Computed values

crystal	symmetry	theory	result
BaSn2O3	C2/c	r²SCAN	volume of the unit cell (Z = 4) 501.8 Å³; volume per atom 20.91 Å³
Ba₃Sn₂O₇	Cmmm	PBEsol	volume of the unit cell 372.6 Å³; number of atoms in the cell 24
Ba₂TeS₃	Pmc2₁	r²SCAN+rVV10	volume of the unit cell 358.2 Å³; number of formula units Z 2; volume per atom 29.85 Å³
CoCuAl₁₂	Cmmm	r²SCAN	volume of the unit cell (Z = 2) 415.0 Å³
V₃C₂As	P6₃/mmc	r²SCAN	volume of the unit cell 129.8 Å³; number of atoms in the cell 12; volume per atom 10.82 Å³
YCu₂GeSi	I4mm	HSE06	volume of the unit cell (Z = 2) 162.9 Å³; volume per atom 16.29 Å³
GeSiC₂	P-4m2	PBE	volume of the unit cell 45.69 Å³; number of formula units Z 1
InAsS4	I-4	LDA	volume of the unit cell (12 atoms) 283.0 Å³
BaGa2Te4	I422	r²SCAN+rVV10	volume of the unit cell (14 atoms) 486.5 Å³; volume per atom 34.75 Å³
Sr₂RuO₅	Pnma	r²SCAN	volume of the unit cell (32 atoms) 424.6 Å³
Mg₂ZnSeTe₂	I-4m2	HSE06	volume of the unit cell (Z = 2) 355.5 Å³; volume per atom 29.62 Å³
CdBi₄Te₇	P-3m1	rev-vdW-DF2	volume of the unit cell 403.0 Å³; number of atoms in the cell 12; volume per atom 33.59 Å³